Simulation summary

formula & symmetry & case & method & n at 589 nm including e–h interaction & observed \\
\hline
MgZnO2 (magnesium zinc oxide) & Pmn21 & - & HSE06+BSE & 1.936 & - \\
HfSn3O8 & P-4m2 & -1.5% uniaxial strain along [001], other dimensions held & HSE06+BSE & 1.958 & - \\
BaZnOS & P3m1 & - & G0W0+BSE & 2.260 & - \\
periclase (MgO) & - & +3% shear, axes [001] and [110] & HSE06+BSE & 1.849 & unstrained MgO (Fm-3m): refractive index = 1.736 (visible spectrum) \\
YAlO3 (yttrium aluminum oxide) & R32 & - & HSE06+BSE & 2.016 & YAlO3 (Pnma): refractive index = 1.96 \\
Li3OI & Pm-3m & - & HSE06+BSE & 2.203 & - \\
MgZn3O4 (magnesium zinc oxide) & Cmmm & - & HSE06+BSE & 2.116 & - \\
LiCaCoH6 (lithium calcium cobalt hydride) & F-43m & - & HSE06+BSE & 2.048 & - \\
Li2PdH6 (lithium palladium hydride) & Fm-3m & - & HSE06+BSE & 2.422 & - \\
BaSrZr2O6 (barium strontium zirconium oxide) & R3m & - & HSE06+BSE & 2.203 & - \\
CdB2SiO6 & R-3 & in the CdB2GeO6 lattice & G0W0+BSE & 1.822 & - \\